{"formula": "tetragonal AlGe3Sr", "sg": "I4mm, #107", "xc": "r2SCAN", "bulk modulus B [GPa]": 63}
{"formula": "orthorhombic GeS(100) on paraelectric BaAl2O4(0001)", "xc": "r2SCAN+rVV10", "interface separation energy [J m-2]": 0.77, "minimum atom–atom distance between film and substrate [Å]": 1.91, "interface dipole Δ [eV]": 2.84}
{"formula": "K2Ni(CO3)2·4H2O", "sg": "P21/c", "xc": "r2SCAN+U+rVV10", "mean vibrational wavenumber of the K sublattice [cm-1]": 131, "mean vibrational wavenumber of the Ni sublattice [cm-1]": 216, "mean vibrational wavenumber of the H sublattice [cm-1]": 1686, "mean vibrational wavenumber of the C sublattice [cm-1]": 1000, "mean vibrational wavenumber of the O sublattice [cm-1]": 469}
{"formula": "monoclinic Mg6PtZn5", "sg": "P2/m, #10", "xc": "r2SCAN", "formation enthalpy [eV/atom]": -0.24}
{"formula": "SbSiSe", "sg": "Pnna", "xc": "HSE06+D3", "computed minimum direct band gap [eV]": 2.16, "theoretical density [g/cm^3]": 4.76, "formation energy ΔEcp relative to the most competing phases [meV atom⁻¹]": 65}
{"formula": "lapieite (CuNiS3Sb)", "case": "V(Sb), at the chemical potential limit most favorable to the defect", "xc": "r2SCAN with HSE06 band edges", "defect formation energy of the +1 charge state for EF at the valence band edge [eV]": 1.86, "defect formation energy of the 0 charge state for EF at the valence band edge [eV]": 2.56, "defect formation energy of the -1 charge state for EF at the valence band edge [eV]": 2.63, "defect formation energy of the -2 charge state for EF at the valence band edge [eV]": 3.31, "defect formation energy of the -3 charge state for EF at the valence band edge [eV]": 4.42}
{"formula": "CoNi6Rh", "sg": "P4/mmm", "xc": "r2SCAN", "elastic shear modulus [GPa]": 102, "Young's modulus [GPa]": 265, "Poisson's ratio ν": 0.30, "theoretical density [g/cm^3]": 9.63, "bulk modulus [GPa]": 219, "universal anisotropy index A^U": 0.83}
{"formula": "NaTbP2S6", "sg": "P-1", "xc": "r2SCAN", "bulk-to-shear modulus ratio": 1.76, "longitudinal acoustic velocity [km s⁻¹]": 4.02, "transverse wave speed cT [km s⁻¹]": 2.29, "mean sound velocity vm [km s⁻¹]": 2.54, "Debye temperature θD [K]": 267, "minimum lattice thermal conductivity [W/(m·K)]": 0.60}
{"formula": "indium orthovanadate-V", "case": "+0.75% (100) biaxial strain", "xc": "r2SCAN+SOC", "energy difference ΔE with respect to the unstrained lattice [meV atom⁻¹]": 0.980, "⟨σ∥⟩ (tension positive) [GPa]": 1.898}
{"formula": "gamma-lithium aluminium oxide", "xc": "HSE06", "computed minimum direct band gap [eV]": 6.563}
{"formula": "orthorhombic BiMnO5Pt", "sg": "Pbam, #55", "case": "temperature: 300, mass of: Pt, mass: 47.9", "xc": "Boltzmann equation in r2SCAN, with Pt's mass set to 47.9", "mean relative phonon linewidth at 300 K (BTE, r2SCAN, one element's mass changed) [%]": 2.03, "wave-like tunneling fraction of the lattice thermal conductivity at 300 K from the Boltzmann transport equation in r2SCAN with the mass of one element altered [%]": 13.32, "four-phonon contribution to the total scattering rate of heat-carrying phonons at 300 K with one element's mass modified (BTE, r2SCAN) [%]": 11.7, "mean free path above which phonons carry half of the heat at 300 K (Boltzmann transport equation, r²SCAN, altered mass for one element) [nm]": 14.4}
{"formula": "monoclinic AlInMgO4", "sg": "P2/m, #10", "xc": "HSE06", "computed minimum direct band gap [eV]": 4.45}
{"formula": "rhombohedral HgS5Zn4", "sg": "R3m, #160", "xc": "r2SCAN+rVV10", "formation enthalpy [eV/atom]": -0.80}
{"formula": "YF3(010) with an Ag(001) overlayer", "xc": "r2SCAN+rVV10 with HSE06 band edges", "n-type barrier height [eV]": 3.48}
{"formula": "Y3AlTe", "sg": "C2/m", "xc": "r2SCAN+rVV10", "NN Al–Al separation [Å]": 2.67, "minimum yttrium–aluminum bond distance d_min [Å]": 2.94, "minimum yttrium–tellurium bond distance d_min [Å]": 3.07}
{"formula": "trigonal GeO4Si", "sg": "P3121, #152", "xc": "r2SCAN", "Fröhlich polaron binding energy Ep (hole) [meV]": 583, "electron polaron binding energy (Fröhlich model) [meV]": 144}